First-principles data

When p-type transport in yttrium ruthenium germanide (Y2Ru3Ge5) (#72) is calculated with r²SCAN + spin-orbit coupling (remark: The undoped crystal's own electrons and holes change the coefficient by 10 μV/K or more up to 10²⁰ per cm³ at 300 K, up to 10²¹ at 600 K and up to 10²¹ at 900 K, and the second set's often at heavier doping and lower temperature too. Those values hang on the overlap, and on giving electrons and holes the same relaxation time. HSE06 gives these bands no gap), the highest power factor over relaxation time (300 K) is 7.2 ×10¹⁰ W/(m K² s), the highest power factor over relaxation time (600 K) is 4.9 ×10¹⁰ W/(m K² s) and the highest power factor over relaxation time (900 K) is 2.3 ×10¹⁰ W/(m K² s).